Q: What does DFT-PBEsol give for GaIn4P2As3 (I-4m2)?
A: The unit cell volume is 517.4 Å³ and the number of atoms in the cell is 20.

Task: estimate the SevenNet-0 (machine-learned potential) result for tetragonal Hf<sub>4</sub>PtCu (P4/mmm).
Answer: unit cell volume (6 atoms) 116.1 Å³